Computed values

Compound; Symmetry; System; Functional; Remark; Result
Hf₆FeSn₂; #189; -; DFT-r2SCAN; -; states at Fermi level with spin-orbit coupling 0.76 per eV per atom
geikielite (MgTiO3); R-3; Au substituting for Ti, 1 in 14; optB86b-vdW; -; "net spin moment of the cell 0.999 μB; largest spin moment on one atom 0.382 μB"
Sr₂Pd₇; #166; -; DFT-r2SCAN; metallic, and in good metals electrons carry most of the heat; "bulk over shear modulus 2.66; longitudinal sound speed 4.29 km/s; transverse sound speed 2.14 km/s; mean sound speed 2.41 km/s; Debye temperature 268 K; minimum lattice thermal conductivity 0.67 W/(m K)"
CaPbC₂O₆; #148; -; DFT (LDA); -; median energy of the optical transitions 7.545 eV